First-principles data

Sb_Si at the Er3Si5(11-21)/Si(001) interface, 1.69×10¹⁴ per cm²; r2SCAN meta-GGA (remark: a nearly equal site gives another shift; a lone dopant may differ; an idealized interface; this method failed its lab check); shift of the electron barrier (doped less clean): -0.37 eV
O_P at the TiN(001)/InP(001) interface, 1.43×10¹⁴ per cm²; HSE06 hybrid DFT (remark: a nearly equal site gives another shift; the Fermi level reaches a band edge; a coarse k-mesh; this method puts another site lower; a lone dopant may differ; an idealized interface; the same calculation in r2SCAN failed its lab check on Si and Ge); shift of the electron barrier (doped less clean): -0.01 eV